DFT (PBEsol) predicts that TiGa [P4/mmm, No. 123] has a volume of the conventional unit cell of 99.51 Å³ and a number of atoms in the cell of 6.

DFT (PBEsol) gives TiAg₂ [P4/nmm, No. 129] a volume of the conventional unit cell of 99.78 Å³ and a number of atoms in the cell of 6.